* CsCaBr₃ [Cmcm, No. 63]: r2SCAN+rVV10 total spin moment 0.00 μB/formula unit